r2SCAN meta-GGA gives SrPd9Pt3 in No. 12 a states at the Fermi level of 1.16 per eV per atom. r2SCAN meta-GGA gives La3Zn2Ge4 in No. 12 a states at the Fermi level of 0.37 per eV per atom. r2SCAN meta-GGA predicts that Sc5Ga2Sn2 in No. 64 has a states at the Fermi level of 0.50 per eV per atom. r2SCAN meta-GGA gives NiCu in P4/nmm a states at the Fermi level of 0.68 per eV per atom. r2SCAN meta-GGA gives Ni2PtSn6 in No. 162 a states at the Fermi level of 0.48 per eV per atom. r2SCAN meta-GGA gives Y3IrCu2Al3 in P-62m a states at the Fermi level of 0.91 per eV per atom. r2SCAN meta-GGA gives Ni4AlGe3 in No. 8 a states at the Fermi level of 0.46 per eV per atom. r2SCAN meta-GGA gives Y6RhPt5 in Immm a states at the Fermi level of 0.45 per eV per atom. r2SCAN meta-GGA gives Y2Pt4AgAl3 in No. 115 a states at the Fermi level of 0.45 per eV per atom. r2SCAN meta-GGA predicts that V3GaAl in No. 12 has a states at the Fermi level of 0.59 per eV per atom. r2SCAN meta-GGA gives YZn3 in Cmcm a states at the Fermi level of 0.47 per eV per atom. r2SCAN meta-GGA predicts that La3Ni7Ru2 in R-3m has a states at the Fermi level of 0.52 per eV per atom. r2SCAN meta-GGA predicts that VRhAs in P-62m has a states at the Fermi level of 0.15 per eV per atom. r2SCAN meta-GGA gives LaYInAl in No. 99 a states at the Fermi level of 0.53 per eV per atom. r2SCAN meta-GGA gives BaNiZn2 in No. 63 a states at the Fermi level of 0.53 per eV per atom. r2SCAN meta-GGA gives Mg6InGa5 in No. 71 a states at the Fermi level of 0.33 per eV per atom.